Computed values

formula, space group, theory, remark, result
orthorhombic Au2 Pd3 Ti1, "Cmmm, orthorhombic", PET-OMat-S (machine-learned potential), -, shear modulus (Hill average) 60.04 GPa; Young's modulus (Hill average) 159.8 GPa; Poisson's ratio (Hill average) 0.331; longitudinal speed of sound in a polycrystal 4.252 km/s; transverse speed of sound in a polycrystal 2.137 km/s; elastic Debye temperature 283.0 K
orthorhombic ordered Sr0.75Ca0.25O, "Cmmm, orthorhombic", rigid-ion Morse (force field), -, shear modulus (Hill average) 46.09 GPa; Young's modulus (Hill average) 117.0 GPa; Poisson's ratio (Hill average) 0.269; longitudinal speed of sound in a polycrystal 5.555 km/s; transverse speed of sound in a polycrystal 3.123 km/s; elastic Debye temperature 409.6 K
tetragonal Cu2 Ta3, "I4/mmm, tetragonal", PET-OMat-S (machine-learned potential), -, shear modulus (Hill average) 56.51 GPa; Young's modulus (Hill average) 152.9 GPa; elastic constant C11 213.2 GPa; elastic constant C12 171.4 GPa; elastic constant C13 135.3 GPa; elastic constant C33 252.1 GPa
tetragonal tin(IV) sulfide (SnS2), "I-42d, tetragonal", r²SCAN, -, shear modulus (Hill average) 8.31 GPa; Young's modulus (Hill average) 20.94 GPa; elastic constant C11 26.32 GPa; elastic constant C12 1.50 GPa; elastic constant C13 18.26 GPa; elastic constant C33 30.43 GPa
tetragonal B1 Cu2 In1 Te4, "I-4, tetragonal", PET-MAD-S 1.6 (machine-learned potential), -, shear modulus (Hill average) 28.27 GPa; Young's modulus (Hill average) 72.74 GPa; elastic constant C11 80.93 GPa; elastic constant C12 43.07 GPa; elastic constant C13 45.11 GPa; elastic constant C33 82.95 GPa
orthorhombic Ca1 Mg3 O4, "Cmmm, orthorhombic", GGA-PBEsol, -, shear modulus (Hill average) 103.4 GPa; Young's modulus (Hill average) 250.6 GPa; Poisson's ratio (Hill average) 0.211; longitudinal speed of sound in a polycrystal 8.967 km/s; transverse speed of sound in a polycrystal 5.424 km/s
triclinic ordered BaAl1.5Ga0.5O4, "P1, triclinic", HSE06, -, shear modulus (Hill average) 41.24 GPa; Young's modulus (Hill average) 106.6 GPa; highest zone-centre vibration of the computed cell 913.6 cm⁻¹; Poisson's ratio (Hill average) 0.292; longitudinal speed of sound in a polycrystal 5.702 km/s; transverse speed of sound in a polycrystal 3.091 km/s
tetragonal Ca2 Rh1, "I4/mmm, tetragonal", PET-OMat-S (machine-learned potential), -, shear modulus (Hill average) 14.50 GPa; Young's modulus (Hill average) 36.72 GPa; energy relative to the Fm-3m structure -57.04 meV/atom; Poisson's ratio (Hill average) 0.267; longitudinal speed of sound in a polycrystal 3.509 km/s; transverse speed of sound in a polycrystal 1.980 km/s
trigonal Ag2 Al3 Ni1, "P3m1, trigonal", EAM (force field), doubtful: it relaxed to a cell whose proportions differ from the given one's by over 8%, shear modulus (Hill average) 31.07 GPa; Young's modulus (Hill average) 84.72 GPa; elastic constant C11 167.3 GPa; elastic constant C12 95.16 GPa; elastic constant C13 69.44 GPa; elastic constant C33 139.1 GPa
monoclinic Ag2 Au6 In1 Sb1, "C2, monoclinic", PET-OMat-S (machine-learned potential), -, shear modulus (Hill average) 11.80 GPa; Young's modulus (Hill average) 34.03 GPa; highest zone-centre vibration of the computed cell 132.4 cm⁻¹; energy of mixing from AgAu3Sb and AgAu3In in the C2/c structure 1.698 meV/atom; Poisson's ratio (Hill average) 0.443; longitudinal speed of sound in a polycrystal 2.837 km/s
Ta3C2As, P63/mmc, PET-OMat-S (machine-learned potential), -, shear modulus (Hill average) 131.3 GPa; Young's modulus (Hill average) 332.5 GPa; elastic constant C11 372.8 GPa; elastic constant C12 118.4 GPa; elastic constant C13 193.7 GPa; elastic constant C33 395.9 GPa
tetragonal Cu1 Fe2 Zr3, "P4/mmm, tetragonal", PET-OMat-S (machine-learned potential), -, shear modulus (Hill average) 43.03 GPa; Young's modulus (Hill average) 116.1 GPa; elastic constant C11 201.9 GPa; elastic constant C12 87.02 GPa; elastic constant C13 98.14 GPa; elastic constant C33 186.6 GPa